First-principles data

The S-F pair (S_O–F_i) in baddeleyite-type hafnium(IV) oxide was studied in r2SCAN meta-GGA (remark: S_O–F_i can rearrange into a lower defect; the host may rearrange around F_i(0); F_i can rearrange into a lower defect), where its pairing energy for S_O^+2 + F_i^0 -> (S_O–F_i)^+2 (energy released on pairing) equals 2.37 eV.